First-principles data

Formula; Symmetry; Method; Unit-cell volume [Å³]; Number of formula units Z
AgNa₂As; Cmcm, No. 63; PET-MAD-S 1.6 (machine-learned potential); 363.4; 4